1. Fe2NiAl4 (I4/mmm): r2SCAN meta-GGA principal EFG component Vzz at the Fe site 3.18 ×10²¹ V/m², Fe-site field-gradient asymmetry parameter 0.09, principal EFG component Vzz at the Ni site 2.40 ×10²¹ V/m², Ni-site field-gradient asymmetry parameter 0.00, Ni quadrupolar coupling magnitude 9.41 MHz, highest Ni NQR frequency 4.71 MHz